SrSnSSe (space group #25); LDA; bulk modulus B: 48 GPa